With r2SCAN+rVV10 with HSE06 band edges, we obtain for S on As's site in As2SeS2 (space group P21/c) (site 4e at 0.05 0.13 0.28, in the growth that favours it most) (remark: further charges may be stable) a formation energy with Fermi level in mid gap of 1.00 eV.